(C₄H₈N₁₀)Cl₂·2H₂O in P1̄; r2SCAN+rVV10; single-crystal elastic constant C24 1.3 GPa; single-crystal elastic constant C25 4.0 GPa; single-crystal elastic constant C26 1.4 GPa; single-crystal elastic constant C34 10.4 GPa; single-crystal elastic constant C35 -8.1 GPa; single-crystal elastic constant C36 1.5 GPa
GaPSeS₃ in P1; DFT (r2SCAN); single-crystal elastic constant C24 -3.2 GPa; single-crystal elastic constant C25 1.4 GPa; single-crystal elastic constant C26 -2.5 GPa; single-crystal elastic constant C34 -1.8 GPa; single-crystal elastic constant C35 1.7 GPa; single-crystal elastic constant C36 1.0 GPa
TaW₃Mo₄ in Pmmm; DFT (r2SCAN); single-crystal elastic constant C44 166 GPa; single-crystal elastic constant C55 115 GPa; single-crystal elastic constant C66 116 GPa
Ag₂In₂GeO₆ in C2/m; DFT (r2SCAN); single-crystal elastic constant C11 220 GPa; single-crystal elastic constant C12 78.4 GPa; single-crystal elastic constant C13 44.6 GPa; single-crystal elastic constant C22 213 GPa; single-crystal elastic constant C23 40.4 GPa; single-crystal elastic constant C33 215 GPa
Ti4Ru5Al in P4/mmm; DFT (r2SCAN); single-crystal elastic constant C11 442 GPa; single-crystal elastic constant C12 120 GPa; single-crystal elastic constant C13 123 GPa; single-crystal elastic constant C33 439 GPa; single-crystal elastic constant C44 92.1 GPa; single-crystal elastic constant C66 104 GPa
Al₃C in R3̄m; DFT (r2SCAN); single-crystal elastic constant C11 295 GPa; single-crystal elastic constant C12 53.6 GPa; single-crystal elastic constant C13 37.2 GPa; single-crystal elastic constant C33 264 GPa; single-crystal elastic constant C44 34.7 GPa; single-crystal elastic constant C14 -20.8 GPa
CsSnS₃ in P1̄; r2SCAN+rVV10; single-crystal elastic constant C44 8.0 GPa; single-crystal elastic constant C55 20.3 GPa; single-crystal elastic constant C66 8.9 GPa; single-crystal elastic constant C14 -2.1 GPa; single-crystal elastic constant C15 -0.8 GPa; single-crystal elastic constant C16 1.9 GPa
La₆Pt₁₃Ga₄ in Im3̄m; DFT (r2SCAN); single-crystal elastic constant C11 172 GPa; single-crystal elastic constant C12 122 GPa; single-crystal elastic constant C44 57.6 GPa
CuHg₂AlTe₄ in Pmn2₁; r2SCAN+rVV10; single-crystal elastic constant C11 73.3 GPa; single-crystal elastic constant C12 39.4 GPa; single-crystal elastic constant C13 30.1 GPa; single-crystal elastic constant C22 75.2 GPa; single-crystal elastic constant C23 31.7 GPa; single-crystal elastic constant C33 94.5 GPa
Sc₃Te₂Se₂ in C2/m; r2SCAN+rVV10; single-crystal elastic constant C44 28.6 GPa; single-crystal elastic constant C55 43.7 GPa; single-crystal elastic constant C66 37.8 GPa; single-crystal elastic constant C15 -7.6 GPa; single-crystal elastic constant C25 -7.9 GPa; single-crystal elastic constant C35 18.4 GPa
C₇H₁₇Br₂MnNO₄ in P2₁; r2SCAN+rVV10; single-crystal elastic constant C44 10.5 GPa; single-crystal elastic constant C55 4.5 GPa; single-crystal elastic constant C66 6.0 GPa; single-crystal elastic constant C15 1.6 GPa; single-crystal elastic constant C25 -1.1 GPa; single-crystal elastic constant C35 0.2 GPa
C₅H₅N₂NaO₄ in P1̄; r2SCAN+rVV10; single-crystal elastic constant C44 16.4 GPa; single-crystal elastic constant C55 4.0 GPa; single-crystal elastic constant C66 9.5 GPa; single-crystal elastic constant C14 0.2 GPa; single-crystal elastic constant C15 -0.1 GPa; single-crystal elastic constant C16 0.3 GPa
Pd4PtBi in C2/m; DFT (r2SCAN); single-crystal elastic constant C46 -16.6 GPa
C₁₂H₁₂CoN₂O₆V₂ in P1̄; r2SCAN+rVV10; single-crystal elastic constant C45 -8.4 GPa; single-crystal elastic constant C46 -7.3 GPa; single-crystal elastic constant C56 2.4 GPa
Y₈ZnSe₄S₃ in R3̄m; DFT (r2SCAN); single-crystal elastic constant C11 138 GPa; single-crystal elastic constant C12 44.3 GPa; single-crystal elastic constant C13 59.0 GPa; single-crystal elastic constant C33 123 GPa; single-crystal elastic constant C44 63.0 GPa; single-crystal elastic constant C14 -24.1 GPa
AgGaGe₂O₆ in C2/c; DFT (r2SCAN); single-crystal elastic constant C44 15.0 GPa; single-crystal elastic constant C55 31.4 GPa; single-crystal elastic constant C66 35.1 GPa; single-crystal elastic constant C15 11.8 GPa; single-crystal elastic constant C25 12.7 GPa; single-crystal elastic constant C35 19.5 GPa